DFT results

[r2SCAN+rVV10] Fd-3m La2Sn2O7(100) on I4/mmm K2HgO2(001): shortest nearest-neighbour distance across the interface = 2.06 Å
[r2SCAN+rVV10] Fm-3m LaBi(100) on P63/mmc InGaO3(10-12): shortest nearest-neighbour distance across the interface = 2.23 Å, interface dipole = -1.71 eV
[r2SCAN+rVV10] triclinic Mg2V2O7(001) with a cubic Ta(110) overlayer: shortest nearest-neighbour distance across the interface = 2.04 Å, interface dipole = 0.699 eV
[r2SCAN+rVV10] cubic ThO2(111) with a W(111) [Pm-3n] overlayer: shortest nearest-neighbour distance across the interface = 2.03 Å, interface dipole = 1.87 eV
[r2SCAN+rVV10] tetragonal Sr4As2O(101) with a cubic NiAl(110) overlayer, fit 3: shortest nearest-neighbour distance across the interface = 2.53 Å, interface dipole = 3.21 eV
[r2SCAN+rVV10] rhombohedral In6WO12(0001) with a cubic Al(111) overlayer: shortest nearest-neighbour distance across the interface = 1.86 Å, interface dipole = -0.0505 eV
[r2SCAN+rVV10] Pnma Cr3C2(001) on C2/m Al2O3(100): shortest nearest-neighbour distance across the interface = 2.12 Å, interface dipole = 0.71 eV
[r2SCAN+rVV10] P42/mnm RuO2(100) on P63/mmc MoS2(0001): shortest nearest-neighbour distance across the interface = 2.87 Å, interface dipole = 0.27 eV
[r2SCAN+rVV10] monoclinic ScAl3N4(010) [wurtzite (11-20)] with a cubic Ca(110) overlayer: shortest nearest-neighbour distance across the interface = 2.19 Å, interface dipole = -0.133 eV
[r2SCAN+rVV10] Pm-3m TbHg(110) on P21/c As2Se3(010): shortest nearest-neighbour distance across the interface = 2.74 Å, interface dipole = -0.90 eV
[r2SCAN+rVV10] monoclinic ZrO2(11-1) with a cubic PdSb2(100) overlayer: shortest nearest-neighbour distance across the interface = 2.07 Å, interface dipole = 0.21 eV
[r2SCAN+rVV10] Imm2 Cu2GeTe3(101) on P63/mmc K3Bi(10-10): shortest nearest-neighbour distance across the interface = 2.62 Å, interface dipole = 2.31 eV